We ran r2SCAN on CeRuSi in P4/nmm and found that its ratio of absorption cross-section to particle volume for a small sphere suspended in water at wavelengths of 400 to 700 nm is 14 μm²/μm³ and its ratio of absorption cross-section to particle volume for a small sphere suspended in water at wavelengths of 700 to 1350 nm is 5.7 μm²/μm³. When Mg$_3$Zr$_2$Ti$_2$ in Cmmm is calculated with r2SCAN, the ratio of absorption cross-section to particle volume for a small sphere suspended in water at wavelengths of 400 to 700 nm is 11 μm²/μm³ and the ratio of absorption cross-section to particle volume for a small sphere suspended in water at wavelengths of 700 to 1350 nm is 3.1 μm²/μm³. We ran r2SCAN on Sr$_2$NiIrZn$_6$ in R$\bar{3}$m and found that its ratio of absorption cross-section to particle volume for a small sphere suspended in water at wavelengths of 400 to 700 nm is 18 μm²/μm³ and its ratio of absorption cross-section to particle volume for a small sphere suspended in water at wavelengths of 700 to 1350 nm is 8.3 μm²/μm³. When Y$_2$Ru$_2$In in Immm is calculated with r2SCAN, the ratio of absorption cross-section to particle volume for a small sphere suspended in water at wavelengths of 400 to 700 nm is 15 μm²/μm³ and the ratio of absorption cross-section to particle volume for a small sphere suspended in water at wavelengths of 700 to 1350 nm is 4.9 μm²/μm³. We ran r2SCAN on ordered RhGe$_{0.5}$Si$_{0.5}$ in P2$_1$/m and found that its ratio of absorption cross-section to particle volume for a small sphere suspended in water at wavelengths of 400 to 700 nm is 9.0 μm²/μm³ and its ratio of absorption cross-section to particle volume for a small sphere suspended in water at wavelengths of 700 to 1350 nm is 4.6 μm²/μm³. When ZrTi$_2$Pd$_9$ in P4/mmm is calculated with r2SCAN, the ratio of absorption cross-section to particle volume for a small sphere suspended in water at wavelengths of 400 to 700 nm is 8.2 μm²/μm³ and the ratio of absorption cross-section to particle volume for a small sphere suspended in water at wavelengths of 700 to 1350 nm is 1.8 μm²/μm³. We ran r2SCAN on Y$_4$MgRuZn$_2$ in R$\bar{3}$m and found that its ratio of absorption cross-section to particle volume for a small sphere suspended in water at wavelengths of 400 to 700 nm is 17 μm²/μm³ and its ratio of absorption cross-section to particle volume for a small sphere suspended in water at wavelengths of 700 to 1350 nm is 7.6 μm²/μm³. We ran r2SCAN on CaZn$_{11}$Al in C2/m and found that its ratio of absorption cross-section to particle volume for a small sphere suspended in water at wavelengths of 400 to 700 nm is 7.6 μm²/μm³ and its ratio of absorption cross-section to particle volume for a small sphere suspended in water at wavelengths of 700 to 1350 nm is 2.6 μm²/μm³. When CuGa$_5$ in Cmmm is calculated with r2SCAN, the ratio of absorption cross-section to particle volume for a small sphere suspended in water at wavelengths of 400 to 700 nm is 5.4 μm²/μm³ and the ratio of absorption cross-section to particle volume for a small sphere suspended in water at wavelengths of 700 to 1350 nm is 1.6 μm²/μm³. We ran r2SCAN on SrZnIn$_3$ in I4mm and found that its ratio of absorption cross-section to particle volume for a small sphere suspended in water at wavelengths of 400 to 700 nm is 11 μm²/μm³ and its ratio of absorption cross-section to particle volume for a small sphere suspended in water at wavelengths of 700 to 1350 nm is 4.4 μm²/μm³. When ScO in P6$_3$/mmc is calculated with r2SCAN, the ratio of absorption cross-section to particle volume for a small sphere suspended in water at wavelengths of 400 to 700 nm is 33 μm²/μm³ and the ratio of absorption cross-section to particle volume for a small sphere suspended in water at wavelengths of 700 to 1350 nm is 6.3 μm²/μm³. When 1T-CoSe$_2$ is calculated with r2SCAN+rVV10, the ratio of absorption cross-section to particle volume for a small sphere suspended in water at wavelengths of 400 to 700 nm is 17 μm²/μm³ and the ratio of absorption cross-section to particle volume for a small sphere suspended in water at wavelengths of 700 to 1350 nm is 6.8 μm²/μm³.